Calculated properties

1. In3S4 in Fd-3m: DFT (r2SCAN) electrical resistivity of a square nanowire 8 nm wide at 300 K (r2SCAN) 165.5 μΩ·cm